| crystal | space group | method | result |
|---|---|---|---|
| Fr2LiMoBr6 (francium lithium molybdenum bromide) | Fm-3m | r2SCAN+U+rVV10 | frequency of the uppermost Mo NQR line 0.001 MHz; EFG tensor eigenvalue V_zz for Br 27.0 ×10²¹ V/m²; EFG asymmetry parameter η at the Br site 0.00; modulus of the bromine nuclear quadrupole coupling e²Qq/h 202 MHz; frequency of the uppermost Br NQR line 101 MHz |
| Ba2ScSnO6 | Fm-3m | r2SCAN | frequency of the uppermost O NQR line 0.547 MHz |